{"compound": "SrCa3Ti4O12", "space_group": "Pm", "system": "electrons", "method": "r2SCAN+SOC", "Seebeck coefficient at room temperature and a carrier concentration of 1e+18 cm⁻³ [μV/K]": -608, "Seebeck coefficient at room temperature and a carrier concentration of 1e+19 cm⁻³ [μV/K]": -412, "Seebeck coefficient at room temperature and a carrier concentration of 1e+20 cm⁻³ [μV/K]": -229, "Seebeck coefficient at room temperature and a carrier concentration of 1e+21 cm⁻³ [μV/K]": -88}
{"compound": "Cs₂GeCl₂F₂", "space_group": "Pnma", "method": "r2SCAN+rVV10", "atomic volume [Å^3/atom]": 28.0}
{"compound": "KGeO(PO4)", "space_group": "Pna21", "method": "hybrid DFT (HSE06)", "computed minimum direct band gap [eV]": 5.64, "computed band gap including spin-orbit coupling [eV]": 5.64}
{"compound": "CuGaTeSe", "space_group": "I2₁2₁2₁", "method": "r2SCAN+rVV10", "lattice vibrational free energy at 50 K [meV per atom]": 26, "lattice vibrational free energy at 100 K [meV per atom]": 21, "lattice vibrational free energy at 200 K [meV per atom]": -3, "lattice vibrational free energy at 298 K [meV per atom]": -37, "lattice vibrational free energy at 600 K [meV per atom]": -185, "lattice vibrational free energy at 1000 K [meV per atom]": -442}
{"compound": "PbBi2Te4 on WSe2", "method": "r2SCAN+rVV10", "adhesion energy [meV Å⁻²]": 15.1, "interlayer distance [Å]": 3.60, "interfacial dipole [eV]": 0.0253}
{"compound": "Ti₄AlBi₂(110) surface", "space_group": "I4/mcm", "system": "terminated by a half-occupied layer of Bi over 2 Ti", "method": "DFT (r2SCAN)", "local magnetic moment of the topmost Ti atoms [μB]": 0.64}
{"compound": "Cs₃PrN₂", "space_group": "Cmcm", "method": "DFT (r2SCAN)", "mass density [g/cm³]": 2.54, "energy relative to competing phases [meV per atom]": 114, "density of states at the Fermi energy [per eV per atom]": 0.64}
{"compound": "Sc₃InO", "space_group": "Cm", "method": "DFT (r2SCAN)", "net magnetic moment μ [Bohr magnetons per atom]": 0.06}
{"compound": "Mn2NbAl", "space_group": "Fm-3m", "method": "DFT (r2SCAN)", "DOS(EF) [per eV per atom]": 0.73}
{"compound": "MgAg₆In", "space_group": "Amm2", "method": "DFT (r2SCAN)", "computed energy band gap [eV]": 0.00}
{"compound": "PtAsTe₄", "space_group": "C2/m", "method": "r2SCAN+rVV10", "PDOS(EF) of platinum 5d orbitals per eV per atom of Pt": 0.26, "PDOS(EF) of arsenic 4s orbitals per eV per atom of As": 0.11, "PDOS(EF) of arsenic 4p orbitals per eV per atom of As": 0.18, "PDOS(EF) of tellurium 5s orbitals per eV per atom of Te": 0.025, "PDOS(EF) of tellurium 5p orbitals per eV per atom of Te": 0.42}
{"compound": "MnCoCdSi", "space_group": "P4mm", "system": "(110) surface, 3.9 Å film", "method": "DFT (LDA)", "workfunction [eV]": 4.83}
{"compound": "Li₂(O₂)Br₂", "space_group": "C2/m", "method": "r2SCAN+rVV10", "net magnetic moment μ [Bohr magnetons per atom]": 0.00}
{"compound": "LaTiAu₂Ga", "space_group": "I-4m2", "method": "optB86b-vdW", "formation energy from the elements [eV per atom]": -0.58}
{"compound": "BC₂As", "space_group": "I-42d", "method": "DFT (r2SCAN)", "formation energy from the elements [eV per atom]": 0.33}
{"compound": "orthorhombic NiSi", "space_group": "Pnma", "system": "migration of the Sn_{Ni}–V_{Ni} pair", "method": "DFT (r2SCAN)", "energy barrier for migration along [0 1 0] [eV]": 2.48, "highest TS energy among impurity hops [eV]": 2.24, "upper limit on E_mig for (0 0 1) in-plane diffusion [eV]": 2.82, "upper bound on the 3D migration barrier [eV]": 2.91}